Simulation summary

[r2SCAN] orthorhombic Ca2ScInO5 (space group Cmc21): electron mass (along a) = 0.35 m_e, electron mass (along b) = 0.42 m_e, electron mass (along c) = 0.51 m_e
[r2SCAN+rVV10] C6H10MnN8O (space group P-1): electron mass (at 12° from [11−1]) = 2.1 m_e, electron mass (at 3° from [1−1−1]) = 4.2 m_e
[r2SCAN+rVV10] monoclinic LaGeSe3 (space group P21/c): electron mass (at 11° from the normal to the bc plane) = 0.46 m_e, electron mass (along b) = 0.78 m_e, electron mass (at 11° from c) = 3.1 m_e
[r2SCAN+rVV10] triclinic C10H20Cl2CuN4O10 (space group P-1): electron mass (at 9° from [1−10]) = 15 m_e, electron mass (at 13° from [110]) = 18 m_e
[r2SCAN+U] monoclinic Ba2Mn(HPO4)2(H2PO4)2 (space group P21/c): electron mass (at 11° from [10−1]) = 0.46 m_e, electron mass (along b) = 0.48 m_e, electron mass (at 31° from [101]) = 0.51 m_e
[r2SCAN+rVV10] rhombohedral CsYBe2Cl8 (space group R-3): electron mass (in the ab plane) = 2.7 m_e, electron mass (along c) = 27 m_e
[r2SCAN] rhombohedral La3GdZr4O14 (space group R-3m): electron mass (in the ab plane) = 4.0 m_e, electron mass (along c) = 4.5 m_e
[r2SCAN+rVV10] orthorhombic BeHBr (space group Cmc21): electron mass (along a) = 0.29 m_e, electron mass (along b) = 2.0 m_e, electron mass (along c) = 2.1 m_e